PBEsol predicts that monoclinic As₄BiLa₆Sb (C2) has a mean separation ⟨d⟩ between bismuth and its 6 closest neighbors of 3.206 Å and a mean separation ⟨d⟩ between arsenic and its 6 closest neighbors of 3.088 Å.